We ran r²SCAN on elpasolite F₆InK₂Li and found that its r2SCAN high-frequency relative permittivity is 2.11.